## NiPTa4 [Cccm, no. 66]
r2SCAN results
adhesion work on the Cu(111) surface (r2SCAN meta-GGA): 4.17 J m⁻²
Wad/W_coh with Cu(111) (r2SCAN): 1.33